First-principles data

With PET-MAD-S 1.6 (machine-learned potential), we obtain for rock-salt NbC [Fm-3m] a bulk modulus B0 of 213 GPa. When NbC (Fm-3m) is measured, the bulk modulus is 296 GPa. With PET-OMAD-S (machine-learned potential), we obtain for tetragonal ordered Sr0.5Ca0.5F2 [P4/mmm] a bulk modulus B0 of 78 GPa.